| Crystal | Space group | Theory | Result |
|---|---|---|---|
| monoclinic nickel trialuminide (NiAl3) | C2/m | PET-OMat-S (machine-learned potential) | volume of the conventional unit cell 113.2 Å³; number of formula units Z 2 |
| monoclinic Zn2ZrTi3O10 | Cm | SevenNet-0 (machine-learned potential) | volume of the conventional unit cell 395.8 Å³; number of formula units Z 2 |
| PbMgS2 | R3m | rev-vdW-DF2 | volume of the conventional unit cell (hexagonal axes) 337.8 Å³; number of formula units Z 3; volume per atom 28.15 Å³ |
| MgZnTl2F6 | Fm-3m | DFT-PBEsol | volume of the conventional unit cell 549.5 Å³; number of formula units Z 4 |
| orthorhombic MnFeCo3Pt3 | Pmmm | DFT (LDA) | volume of the conventional unit cell (8 atoms) 96.44 Å³ |
| rhombohedral SrSn2Bi2 | R-3m | DFT (r2SCAN) | volume of the conventional unit cell (hexagonal axes, Z = 3) 517.6 Å³ |
| orthorhombic LiNiZn3 | Cmcm | DFT (r2SCAN) | volume of the conventional unit cell 250.4 Å³; number of atoms in the cell 20 |
| monoclinic Fe2GeS2Se | Pc | PET-OMAD-S (machine-learned potential) | volume of the conventional unit cell (Z = 2) 168.9 Å³ |
| tetragonal TiMoWAl | P4mm | PET-OMat-S (machine-learned potential) | volume of the conventional unit cell 63.58 Å³; number of atoms in the cell 4; volume per atom 15.89 Å³ |
| tetragonal CsNi2As2 | I4/mmm | DFT (r2SCAN) | volume of the conventional unit cell (Z = 2) 229.2 Å³ |
| monoclinic Sc6Bi3As2Te | C2/m | DFT (r2SCAN) | volume of the conventional unit cell (Z = 2) 588.2 Å³ |
| orthorhombic KNaCa2Cl2Br4 | Amm2 | DFT-PBEsol | volume of the conventional unit cell (20 atoms) 569.2 Å³ |
| tetragonal NbWMoSi6 | I4mm | DFT-PBE | volume of the conventional unit cell 252.0 Å³; number of formula units Z 2 |
| rhombohedral PbB2HfO6 | R-3 | DFT (r2SCAN) | volume of the conventional unit cell (hexagonal axes, 30 atoms) 368.9 Å³ |
| orthorhombic cadmium antimonide (CdSb) | Pbca | SevenNet-l3i5 (machine-learned potential) | volume of the conventional unit cell 486.4 Å³; number of atoms in the cell 16 |
| monoclinic In5BN6 | Cm | GFN1-xTB (tight binding) | volume of the conventional unit cell 367.6 Å³; number of atoms in the cell 24 |